WInO₄F (space group C2/m, no. 12) by r2SCAN shifted to the HSE06 gap → n(0) 1.73, clamped-ion dielectric permittivity ε(∞) 2.99, refractive index n (λ = 589 nm) 1.75, optical anisotropy Δn in the long-wavelength limit 0.030, birefringence value (Δn) at λ = 589 nm 0.032, Abbe no. 41
NpB12H12 (space group P1) by r2SCAN shifted to the HSE06 gap → n(0) 2.03, clamped-ion dielectric permittivity ε(∞) 4.12, refractive index n (λ = 589 nm) 2.13, optical anisotropy Δn in the long-wavelength limit 0.048, birefringence value (Δn) at λ = 589 nm 0.185, photon energy hν at the 1 per micron onset of direct absorption 1.72 eV
Mn7(HPO4)4(PO4)2 (space group P-1) by r2SCAN+U shifted to the HSE06 gap → n(0) 1.67, clamped-ion dielectric permittivity ε(∞) 2.79, refractive index n (λ = 589 nm) 1.68, optical anisotropy Δn in the long-wavelength limit 0.032, birefringence value (Δn) at λ = 589 nm 0.033, Abbe no. 66
BiBaSe₂F (space group P4/nmm, no. 129) by r2SCAN shifted to the HSE06 gap with spin–orbit coupling → n(0) 4.14, clamped-ion dielectric permittivity ε(∞) 17.1, refractive index n (λ = 589 nm) 2.68, optical anisotropy Δn in the long-wavelength limit 1.801, birefringence value (Δn) at λ = 589 nm 0.079, photon energy hν at the 1 per micron onset of direct absorption 0.58 eV
Na2ZnSiS4 (space group I-4) by r2SCAN shifted to the HSE06 gap → n(0) 2.06, clamped-ion dielectric permittivity ε(∞) 4.26, refractive index n (λ = 589 nm) 2.13, optical anisotropy Δn in the long-wavelength limit 0.044, birefringence value (Δn) at λ = 589 nm 0.044, Abbe no. 22
PrY3S6 (space group P21/m) by r2SCAN shifted to the HSE06 gap → n(0) 2.48, clamped-ion dielectric permittivity ε(∞) 6.13, refractive index n (λ = 589 nm) 2.64, optical anisotropy Δn in the long-wavelength limit 0.023, birefringence value (Δn) at λ = 589 nm 0.034, photon energy hν at the 1 per micron onset of direct absorption 2.52 eV
CuTlCsCl₆ (space group C2, no. 5) by r2SCAN+rVV10 shifted to the HSE06 gap → n(0) 1.74, clamped-ion dielectric permittivity ε(∞) 3.02, refractive index n (λ = 589 nm) 1.78, optical anisotropy Δn in the long-wavelength limit 0.103, birefringence value (Δn) at λ = 589 nm 0.123, Abbe no. 24
In₄Ba₅Te₄Se₇ (space group Imm2, no. 44) by r2SCAN+rVV10 shifted to the HSE06 gap → n(0) 2.54, clamped-ion dielectric permittivity ε(∞) 6.43, refractive index n (λ = 589 nm) 2.88, optical anisotropy Δn in the long-wavelength limit 0.118, birefringence value (Δn) at λ = 589 nm 0.293, photon energy hν at the 1 per micron onset of direct absorption 2.03 eV